| crystal | symmetry | theory | result |
|---|---|---|---|
| MgSO4 | R-3c, #167 | DFT-r2SCAN | unit-cell volume (hexagonal axes) 1304 Å³; number of atoms in the cell 108 |
| V3W5Cu2 | P4/nmm | DFT-r2SCAN | unit-cell volume (80 atoms) 1139 Å³ |